DFT results

| Compound | Symmetry | Case | Method | Remark | Result |
|---|---|---|---|---|---|
| Br2 Cl1 O1 Ta1 | C2/m | - | r2SCAN+rVV10 | - | modulus of the oxygen nuclear quadrupole coupling e²Qq/h 0.311 MHz; highest pure quadrupole resonance frequency of oxygen 0.091 MHz; principal component of the electric field gradient at the chlorine site 7.78 ×10²¹ V/m²; chlorine electric field gradient (EFG) asymmetry parameter 0.69; modulus of the chlorine nuclear quadrupole coupling e²Qq/h 15.4 MHz; highest pure quadrupole resonance frequency of chlorine 8.27 MHz |
| Ta2O5(100) [C2/c]/Ga2O3(01-12) [R-3c] interface | - | - | r2SCAN+rVV10 with HSE06 band edges | - | valence band offset (film relative to the substrate) 0.27 eV; conduction band offset (film relative to the substrate) 0.32 eV |
| PdZnIn4 | P4/mmm | - | vdW-DF3-opt2 | - | average volume per atom 22.6 Å3/atom |
| AgZn3(CO3)4 | C2 | - | DFT (r2SCAN) | - | shear modulus G 42.3 GPa; E-modulus 113 GPa; Poisson's ratio 0.34; ρ 4.45 g/cm³; inverse volume compressibility 111 GPa; elastic anisotropy (universal index) 0.89 |
| Ag2PO3F (silver monofluorophosphate) | C2/c | - | DFT (r2SCAN) | - | C44 7.3 GPa; C55 9.8 GPa; C66 12.1 GPa; C15 2.0 GPa; C25 -0.7 GPa; C35 0.7 GPa |
| S5 Te1 Ti1 W2 | Cm | (001)-plane biaxial strain: +1% | r2SCAN+D3(BJ) | - | average volume per atom 20.1 Å3/atom |
| F2 H8 N2 O6 P2 | C2/c | - | r2SCAN+rVV10 | - | principal component of the electric field gradient at the fluorine site 17.0 ×10²¹ V/m²; fluorine electric field gradient (EFG) asymmetry parameter 0.05 |
| Hf2SiAs3 | P-4m2 | - | DFT (r2SCAN) | - | enthalpy of formation -0.81 eV/atom |
| Cd2 Ce1 K3 O6 | C2/m | - | hybrid DFT (HSE06) | - | highest O on-site moment magnitude within atom-centered spheres 0.24 Bohr magnetons |
| La2ScSnC | P4/mmm | - | DFT (r2SCAN) | - | compression modulus 74 GPa |
| Fe1 Ti63 | Fmm2 | - | DFT (r2SCAN) | - | average volume per atom 17.2 Å3/atom |
| Cu3 F12 Sb1 | Im-3m | Sb-121 Mossbauer data | DFT (r2SCAN) | - | chemical isomer shift of antimony with respect to InSb 9.47 mm/s; signed quadrupole coupling constant (QCC) of Sb 0.00 mm/s |
| MoB (molybdenum monoboride) | I41/amd | (100)-plane biaxial strain: +0.8% | hybrid DFT (HSE06) | without LO-TO splitting | highest optical phonon frequency at Γ 690 cm-1 |
| LiBa2AlGe2 | Ibam | temperature: 300, mass of: Ge, mass: 28.1 | Boltzmann equation in r2SCAN+rVV10, with Ge's mass set to 28.1 | without scattering by electrons; metallic, and in good metals electrons carry most of the heat; the lattice part leaves out scattering by electrons, so may be too high | b-axis lattice thermal conductivity at 300 K (BTE, r2SCAN) with the atomic mass of one element changed 2.36 W/(m·K); c-axis lattice thermal conductivity at 300 K from the Boltzmann transport equation in r2SCAN with the atomic mass of one element altered 4.39 W/(m·K) |
| Ag1 F3 Ni1 | Pnma | - | r2SCAN+U | - | electron effective mass along [001] 0.46 mₑ; electron effective mass along the b axis 0.47 mₑ; me* along a 0.47 mₑ |
| C8H12CuN6O4 | P-1 | - | r2SCAN+rVV10 | - | theoretical band gap 1.47 eV |